Simulation summary

When AgScTe$_{2}$ (space group R$\bar{3}$m, no. 166) (temperature: 600, bands: hse06, doping: 19) is calculated with Boltzmann transport at a constant relaxation time (r2SCAN's bands fitted to HSE06's, with spin-orbit coupling), the Seebeck coefficient with 10¹⁹ holes per cm³ at 600 K from the bands alone is 218 μV/K, the conductivity mass with 10¹⁹ holes per cm³ at 600 K is 0.23 mₑ, the complexity factor with 10¹⁹ holes per cm³ at 600 K is 1.2, the peak power factor with holes at 600 K for 10 fs is 7.0 μW/(cm K²), the peak power factor with holes at 600 K for 10 fs along the best axis is 19.6 μW/(cm K²) and the ratio of the best axis's peak power factor with holes at 600 K to the worst axis's at that doping is 1.6.